First-principles data

Crystal, Space group, Functional, Remark, Calculated onset above band gap [eV], Onset of direct absorption at 10 per μm [eV], Direct absorption at 589 nm [per μm], Efficiency of an ideal solar cell 0.5 μm thick by direct absorption [%]
C13H9AlBCl6N, "P-1, triclinic", r2SCAN+rVV10 shifted to the HSE06 gap, -, 0.05, 3.31, 0.00, 10.9
Tl2HgCl2, Cmcm, r2SCAN+rVV10 shifted to the HSE06 gap, -, 0.33, 2.79, 7.5, 22.5
ZrTb2Na2Se6, "C2/m, monoclinic", r2SCAN+rVV10 shifted to the HSE06 gap, 4f levels left out, 0.72, 2.86, 0.00, 5.8
VRh2Na3S6, "C2/m, monoclinic", r2SCAN shifted to the HSE06 gap, -, 0.19, 2.76, 0.00, 15.8
Y4Sc2C3S3, C2/c, r2SCAN shifted to the HSE06 gap, -, 0.42, 1.28, 19, 14.9
BiSF, "P3m1, trigonal", r2SCAN shifted to the HSE06 gap + SOC, -, 0.01, 2.59, 4.2, 29.7
TlSrTeBr, R3m, r2SCAN+rVV10 shifted to the HSE06 gap, -, 0.25, 3.44, 0.00, 5.7
InScTe3, "Cmc21, orthorhombic", r2SCAN+rVV10 shifted to the HSE06 gap, -, 0.53, 2.12, 9.8, 19.6
Rb2KGaSb2, Ibam, r2SCAN+rVV10 shifted to the HSE06 gap, -, 0.13, 1.75, 13, 29.3
BiGaNi2Hf2, "I-42d, tetragonal", r2SCAN shifted to the HSE06 gap + SOC, -, 0.54, 1.32, 45, 6.5
NH4PbCl3, R3, r2SCAN shifted to the HSE06 gap + SOC, -, 0.16, 3.52, 0.00, 9.2
VPaKO5, "C2/c, monoclinic", r2SCAN shifted to the HSE06 gap, -, 0.16, 2.47, 0.00, 12.2